Simulation summary

EuMnOSe (space group Cmc21)
functional: r²SCAN
C44: 19.9 GPa
C55: 21.5 GPa
C66: 41.1 GPa

pyrochlore Tl2Pt2O7
functional: r²SCAN
C11: 322 GPa
C12: 137 GPa
C44: 94.1 GPa

tetragonal calcium aluminum oxide Ca2AlO4 (space group I4/mmm, no. 139)
functional: r²SCAN
C11: 234 GPa
C12: 79.6 GPa
C13: 98.7 GPa
C33: 279 GPa
C44: 51.8 GPa
C66: 84.9 GPa

MgZr4InN2 (space group P-6m2)
functional: r²SCAN
C11: 225 GPa
C12: 50.4 GPa
C13: 84.0 GPa
C33: 192 GPa
C44: 73.5 GPa

orthorhombic intermetallic BaSrAu2 (space group Amm2, no. 38)
functional: r²SCAN
C11: 56.3 GPa
C12: 33.2 GPa
C13: 28.7 GPa
C22: 54.0 GPa
C23: 23.6 GPa
C33: 57.2 GPa

orthorhombic Ag3AsS4 (space group Pmn2_1, no. 31)
functional: r²SCAN
C44: 11.1 GPa
C55: 12.0 GPa
C66: 11.5 GPa

trigonal BiSiTe3 (space group P-31m, no. 162)
functional: r2SCAN+rVV10
C11: 61.8 GPa
C12: 21.1 GPa
C13: 10.8 GPa
C33: 25.2 GPa
C44: 8.6 GPa
C15: 5.1 GPa

bayerite Al(OH)3
functional: r2SCAN+rVV10
C44: 57.7 GPa
C55: 27.7 GPa
C66: 9.2 GPa
C15: 18.1 GPa
C25: -13.1 GPa
C35: -42.9 GPa

orthorhombic CdSiN2 (space group Pna2_1, no. 33)
functional: r²SCAN
C11: 307 GPa
C12: 145 GPa
C13: 87.8 GPa
C22: 311 GPa
C23: 132 GPa
C33: 372 GPa

monoclinic calcium zirconium tantalum nitride Ca3Zr2TaN6 (space group C2/m, no. 12)
functional: r²SCAN
C11: 402 GPa
C12: 94.3 GPa
C13: 81.8 GPa
C22: 404 GPa
C23: 82.7 GPa
C33: 367 GPa

orthorhombic BiCdSe2Br (space group Pnma, no. 62)
functional: r2SCAN+rVV10
C44: 25.3 GPa
C55: 17.5 GPa
C66: 15.2 GPa

α-Mn2V2O7
functional: r2SCAN+U
C44: 30.4 GPa
C55: 34.6 GPa
C66: 30.9 GPa
C14: -3.0 GPa
C15: -1.2 GPa
C16: -1.8 GPa

orthorhombic intermetallic La3Rh2Al9 (space group Immm, no. 71)
functional: r²SCAN
C44: 60.9 GPa
C55: 76.7 GPa
C66: 74.6 GPa

TaZn2Ga (space group P4/mmm)
functional: r²SCAN
C11: 265 GPa
C12: 98.3 GPa
C13: 89.4 GPa
C33: 252 GPa
C44: 96.4 GPa
C66: 92.1 GPa

Nb4SiC2P (space group P-6m2)
functional: r²SCAN
C11: 346 GPa
C12: 134 GPa
C13: 176 GPa
C33: 374 GPa
C44: 201 GPa

hexagonal intermetallic CaRh6Bi4 (space group P-6m2, no. 187)
functional: r²SCAN
C11: 180 GPa
C12: 122 GPa
C13: 108 GPa
C33: 171 GPa
C44: 31.8 GPa

Ba12PtAu6 (space group R-3)
functional: r²SCAN
C15: 2.2 GPa

rhombohedral intermetallic LaMgAg2Au4 (space group R-3m, no. 166)
functional: r²SCAN
remark: elastically unstable
C11: 137 GPa
C12: 80.3 GPa
C13: 68.1 GPa
C33: 85.8 GPa
C44: 10.3 GPa
C14: -18.7 GPa

orthorhombic intermetallic Sr2Cu3Zn (space group Fmmm, no. 69)
functional: r²SCAN
C44: 20.3 GPa
C55: 20.4 GPa
C66: 21.1 GPa

monoclinic HfSbS (space group C2/m, no. 12)
functional: r²SCAN
C44: 15.1 GPa
C55: 24.6 GPa
C66: 54.0 GPa
C15: -3.6 GPa
C25: -6.3 GPa
C35: -7.4 GPa

triclinic BaC2O4 (space group P-1, no. 2)
functional: r²SCAN
C44: 25.6 GPa
C55: 23.2 GPa
C66: 19.0 GPa
C14: 5.1 GPa
C15: -12.4 GPa
C16: -1.8 GPa

tetragonal intermetallic MgTiCu4Al2 (space group P4/mmm, no. 123)
functional: r²SCAN
C11: 249 GPa
C12: 20.9 GPa
C13: 98.0 GPa
C33: 180 GPa
C44: 86.0 GPa
C66: 25.0 GPa

monoclinic LiC2O2 (space group C2/m, no. 12)
functional: r²SCAN
C11: 112 GPa
C12: 25.2 GPa
C13: 36.2 GPa
C22: 116 GPa
C23: 35.5 GPa
C33: 62.2 GPa

tetragonal zirconium iridium silicide Zr2IrSi2 (space group P4/mbm, no. 127)
functional: r²SCAN
C11: 345 GPa
C12: 122 GPa
C13: 128 GPa
C33: 254 GPa
C44: 121 GPa
C66: 136 GPa